Simulation summary

| Crystal | Space group | Functional | Computed band gap [eV] |
|---|---|---|---|
| Cs₃SrPb₂F₉ | P-3m1 | hybrid DFT (HSE06) | 5.27 |
| Y₂Co₄AlGa₃ | Amm2 | DFT (PBEsol) | 0.00 |